First-principles data

compound & symmetry & case & method & remark & result & measured \\
\hline
Zn0.42Sn0.31Ga0.22In0.05O1.445 glass & - & - & r2SCAN+rVV10 & a learned potential made the glass & minimum thermal conductivity at 300 K (Cahill-Pohl model) 0.99 W/(m K); high-temperature minimum thermal conductivity (Cahill model) 1.1 W/(m K); longitudinal sound velocity 5.31 km/s; transverse sound velocity v_t 2.66 km/s & - \\
CdInPSe & R3m, #160 & holes & HSE06 + spin-orbit coupling & - & (PF/τ)_max (300 K) 10 ×10¹⁰ W/(m K² s); (PF/τ)_max (600 K) 33 ×10¹⁰ W/(m K² s); (PF/τ)_max (900 K) 61 ×10¹⁰ W/(m K² s) & - \\
largely disordered IrSr on a-Al2O3 & - & - & DFT-r2SCAN & a learned potential made the glass; this method failed its lab check & effective work function of the metal on the dielectric 3.254 eV & - \\
K2SrCeF8 & I-4m2 & - & DFT-r2SCAN & - & V_zz(F) 4.16 ×10²¹ V/m²; electric field gradient asymmetry η at the fluorine nucleus 0.07 & - \\
Al2As2In6PSb5 & Imm2, #44 & - & DFT-r2SCAN & - & volume 30.7 Å³ per atom & - \\
CoIr2Mn & P4/mmm, #123 & - & DFT-r2SCAN & - & formation energy from the elements -0.15 eV per atom & - \\
LuBiO3 & R3c & electrons & HSE06 + spin-orbit coupling & - & Seebeck coefficient (1e+18 cm⁻³ doping, 900 K) -703 μV K⁻¹; Seebeck coefficient (1e+19 cm⁻³ doping, 900 K) -504 μV K⁻¹; Seebeck coefficient (1e+20 cm⁻³ doping, 900 K) -309 μV K⁻¹; Seebeck coefficient (1e+21 cm⁻³ doping, 900 K) -129 μV K⁻¹ & - \\
Ti4Zr3 & P6_3/m, #176 & - & DFT-r2SCAN & - & real part of the dielectric function at 633 nm -2.2; ε_2 at 633 nm 29 & - \\
CaF8Na2Np & I-4m2, #119 & - & DFT-HSE06 & - & calculated smallest direct band-gap energy E_g,dir 4.14 eV & - \\
FeIn3Zr2 & P6_3/mmc, #194 & in the unit cell of Zr2FeAl3 & MACE-MPA-0 (machine-learned potential) & - & Voigt–Reuss–Hill shear modulus 99.41 GPa; aggregate Young's modulus Y (VRH) 263.4 GPa; elastic constant C11 378.6 GPa; elastic constant C12 202.8 GPa; elastic constant C13 181.2 GPa; elastic constant C33 371.0 GPa & - \\
NaO5PtS & C2/c, #15 & - & DFT-HSE06 & - & largest magnitude of the magnetisation integrated over one Pt-centred atomic sphere 0.29 Bohr magnetons & - \\
Ba2O9P2V & C2/c, #15 & V 2p core level, reference: vanadium, in space group 229 & DFT-r2SCAN & - & ΔBE (initial-state contribution) 1.21 eV & - \\
Mo4CP2 & Pbam & - & DFT-r2SCAN & - & volume 13.6 Å³ per atom & - \\
Ga2SnTe4 & C2/m & - & DFT-HSE06 & - & calculated band gap 0.00 eV & - \\
In5Sn & C2/m, #12 & - & DFT-r2SCAN & - & elastic modulus c44 4.7 GPa; elastic modulus c55 8.0 GPa; elastic modulus c66 16.8 GPa; elastic modulus c15 -3.2 GPa; elastic modulus c25 -5.2 GPa; elastic modulus c35 8.1 GPa & - \\
Er(IO3)3 & P21/c & - & DFT-r2SCAN & - & elastic modulus c11 96.1 GPa; elastic modulus c12 2.5 GPa; elastic modulus c13 12.2 GPa; elastic modulus c22 26.5 GPa; elastic modulus c23 10.9 GPa; elastic modulus c33 55.2 GPa & - \\
PtSSe & C2/m & sheet, 3 layers & rVV10 & - & cleavage energy 0.52 J m⁻² & - \\
BiSbTe3 & P2/m, #10 & electrons & r2SCAN + spin-orbit coupling & The undoped crystal's own electrons and holes change the coefficient by 10 μV/K or more up to 10¹⁹ per cm³ at 300 K, up to 10¹⁹ at 600 K and up to 10²⁰ at 900 K, and the second set's often at heavier doping and lower temperature too. Those values, of which some even have their sign reversed, hang on the gap, and on giving electrons and holes the same relaxation time. r2SCAN usually makes a gap too narrow. HSE06 gives these bands a gap of 0.12 eV & (PF/τ)_max (600 K, abs(S) ≥ 100 μV/K) 9.8 ×10¹⁰ W/(m K² s) & - \\
forsterite (Mg2SiO4) & Pnma & - & revPBE+D3 & - & K_0 126 GPa & bulk modulus = 125 GPa (forsterite, polycrystal, 298 K, adiabatic, ultrasonic interferometry) \\
Bi2GeTe4(0001)/InP(111)B junction & - & - & r2SCAN+rVV10 & - & ideal work of separation (W_sep) 0.428 J m⁻²; closest atomic contact across the interface 3.16 Å & - \\
AsRhV & Pnma, #62 & calculated at 300 K & DFT-r2SCAN & - & force from third-order IFCs as % of that from second-order IFCs at classical thermal displacements 18; percentage contribution of four-phonon processes to the scattering of heat-carrying phonons 4; coherences' conductivity κ_C as a percentage of total lattice thermal conductivity 2 & - \\
Ni2O7Tb2 & Fd-3m, #227 & temperature: 300, grain: 50 & Boltzmann equation in r2SCAN+U & - & r2SCAN+U BTE lattice thermal conductivity κ_lat at 300 K, averaged over x, y and z 8.76 W/(m K); lowest directional κ_L at 300 K (r2SCAN+U, phonon BTE) 8.76 W/(m K); lattice thermal conductivity anisotropy κ_max/κ_min at 300 K (r2SCAN+U, BTE) 1.00; mean phonon Γ/ω at 300 K (r2SCAN+U BTE) 1.60 %; κ_C/(κ_P + κ_C) at T = 300 K (r2SCAN+U phonon BTE) 5.79 %; mean phonon thermal conductivity κ_ph at 300 K and 50 nm grain size calculated using r2SCAN with a Hubbard U correction 3.8 W/(m K) & - \\
GdNi2O4 & I41/a & - & DFT-r2SCAN & - & density of states within about 0.4 eV of the Fermi energy 0.387 states/eV per atom; spin polarisation near the Fermi level -54.00 %; max. atomic spin moment m_s 6.749 Bohr magnetons & - \\
CdCu2Se2SiTe2 & C2, #5 & temperature: 300, bands: hse06, carriers: holes, doping: 19 & AMSET without the carriers' screening of phonons (r2SCAN's bands fitted to HSE06's, with spin-orbit coupling) & - & p-type carrier mobility at 300 K computed with AMSET 167 cm²/(V s); hole drift mobility along the second-best axis at T = 300 K from AMSET 132 cm²/(V s); relative contribution of polar optical phonons to hole scattering in the pure crystal at 300 K 97 %; hole POP scattering rate at 300 K (undoped crystal) 26.7 per ps; hole mobility at p = 10¹⁹ cm⁻³ and 300 K (AMSET) 86 cm²/(V s); AMSET electrical conductivity at 300 K for a hole concentration of 10¹⁹ cm⁻³ 138 S/cm & - \\